Simulation summary

formula, symmetry, method, theoretical band gap Eg [eV]
AlB₃SbAs₃, Pm, HSE06 hybrid DFT, 1.12
Sc₂Pd₄Au₃, C2/m, r2SCAN meta-GGA, 0.00